DFT results

When monoclinic Sn4PbGeSi2 (Cm, #8) is calculated with hybrid DFT (HSE06), the volume of the unit cell is 476.9 Å³ and the number of formula units Z is 2.

When tetragonal YPd5Hg2 (I4/mmm, #139) is calculated with DFT (r2SCAN), the conventional cell volume is 279.4 Å³ and the number of formula units Z is 2.

We ran PBE+D3(BJ) on trigonal In3GaTe4 (P3m1, #156) and found that its volume of the unit cell is 271.7 Å³ and its number of atoms in the cell is 8.

We ran DFT (r2SCAN) on tetragonal zirconium dioxide (P42/nmc, #137) and found that its unit cell volume is 67.85 Å³ and its number of formula units Z is 2.

When trigonal YAlSi2 (P-3m1, #164) is calculated with PBEsol+U, the unit-cell volume is 153.4 Å³ and the number of formula units Z is 2.

We ran DFT (r2SCAN) on Mo2CS2 (Cmcm) and found that its volume of the unit cell (Z = 4) is 391.2 Å³ and its volume per atom is 19.56 Å³.

When Ni5GeTe2 (I4/mmm) is calculated with r2SCAN+rVV10, the unit cell volume is 254.7 Å³, the number of atoms in the cell is 16 and the volume per atom is 15.92 Å³.

We ran PET-MAD-S 1.6 (machine-learned potential) on trigonal Li2ClBr (P3m1, #156) and found that its unit cell volume is 90.72 Å³, its number of atoms in the cell is 4 and its volume per atom is 22.68 Å³.

We ran BEEF-vdW on triclinic Mo8FeW (P-1, #2) (remark: not the ground state) and found that its cell volume V is 156.0 Å³ and its number of atoms in the cell is 10.

We ran DFT (PBEsol) on orthorhombic Cs4SnPbSb4 (I222, #23) and found that its cell volume V (Z = 2) is 930.6 Å³.

When cubic HfZrTc4 (F-43m, #216) is calculated with DFT (PBEsol), the unit cell volume is 396.5 Å³ and the number of formula units Z is 4.

We ran DFT (r2SCAN) on Ba4Sc3TcO12 (Im-3m) and found that its cell volume V is 560.4 Å³ and its number of formula units Z is 2.

We ran r2SCAN+rVV10 on orthorhombic LuSn2 (Cmcm, #63) and found that its unit cell volume is 294.7 Å³ and its number of formula units Z is 4.

When cubic Co13Ni16 (I-43m, #217) is calculated with DFT (r2SCAN), the unit cell volume (Z = 2) is 626.4 Å³.

When hexagonal VZn2 (P6/mmm, #191) is calculated with DFT (PBE), the cell volume V (Z = 1) is 43.53 Å³.

When cubic BTO (Pm-3m, #221) is calculated with WC, the cell volume (Z = 1) is 63.11 Å³.